Simulation summary

r2SCAN gives PbCu16B15Se32 (I-4) a unit cell volume of 2240 Å³ and a number of atoms in the cell of 128.